{"compound": "MgZrZnSn", "space_group": "Pmmm", "method": "DFT-r2SCAN", "ΔE_hull [meV/atom]": 65, "atomization energy per atom [eV/atom]": 3.37, "D(EF) [per eV per atom]": 0.30, "γ_bare [mJ/(mol K²)]": 2.80, "density ρ [g/cm3]": 6.36, "DFT+SOC formation energy [eV/atom]": -0.339}
{"compound": "Ga12Al6Ge", "space_group": "R-3", "method": "DFT-r2SCAN", "ΔE_hull [meV/atom]": 122, "atomization energy per atom [eV/atom]": 3.01, "D(EF) [per eV per atom]": 0.36, "γ_bare [mJ/(mol K²)]": 16.1, "density ρ [g/cm3]": 4.98}
{"compound": "Ba2Au3In4Sn", "space_group": "P-4m2", "method": "DFT-r2SCAN", "ΔE_hull [meV/atom]": 30, "atomization energy per atom [eV/atom]": 3.33, "D(EF) [per eV per atom]": 0.49, "γ_bare [mJ/(mol K²)]": 11.5, "density ρ [g/cm3]": 8.85, "DFT+SOC formation energy [eV/atom]": -0.621}
{"compound": "Ce6Ni6P17", "space_group": "I-43m", "method": "DFT-r2SCAN", "ΔE_hull [meV/atom]": 3, "atomization energy per atom [eV/atom]": 4.76, "D(EF) [per eV per atom]": 0.42, "γ_bare [mJ/(mol K²)]": 28.4, "density ρ [g/cm3]": 5.54}
{"compound": "Zr4SnGeC2", "space_group": "P-6m2", "method": "DFT-r2SCAN", "ΔE_hull [meV/atom]": 41, "atomization energy per atom [eV/atom]": 6.53, "D(EF) [per eV per atom]": 0.31, "γ_bare [mJ/(mol K²)]": 5.92, "density ρ [g/cm3]": 6.96, "DFT+SOC formation energy [eV/atom]": -0.892}
{"compound": "Sc4Pd3In", "space_group": "R-3m", "method": "DFT-r2SCAN", "ΔE_hull [meV/atom]": 30, "atomization energy per atom [eV/atom]": 4.65, "D(EF) [per eV per atom]": 0.51, "γ_bare [mJ/(mol K²)]": 9.60, "density ρ [g/cm3]": 6.72}
{"compound": "Tl2Cu2PuTe4", "space_group": "C2/m", "method": "r2SCAN+rVV10", "ΔE_hull [meV/atom]": 13, "atomization energy per atom [eV/atom]": 3.52, "D(EF) [per eV per atom]": 0.22, "γ_bare [mJ/(mol K²)]": 4.77, "density ρ [g/cm3]": 8.22, "DFT+SOC formation energy [eV/atom]": -0.522}
{"compound": "Sr3Mg4Pt4", "space_group": "Immm", "method": "DFT-r2SCAN", "ΔE_hull [meV/atom]": 35, "atomization energy per atom [eV/atom]": 3.97, "D(EF) [per eV per atom]": 0.34, "γ_bare [mJ/(mol K²)]": 8.7, "density ρ [g/cm3]": 7.55, "DFT+SOC formation energy [eV/atom]": -0.748}